Computed values

Within optB86b-vdW, a P_Ge center (site 4 of 6) in ordered Sn0.25Ge0.75 (P-6m2) (1 in 36) (remark: doubtful: it includes the strain energy of another functional's geometry) is found to have an energy of substitution of 0.1 eV.
Within r2SCAN+SOC, Hg substituting for Au (site 4 of 7) in Au13Cu3 (Amm2) (1 in 26) (remark: doubtful: it includes the strain energy of another functional's geometry) is found to have an energy of substitution of 0.1 eV.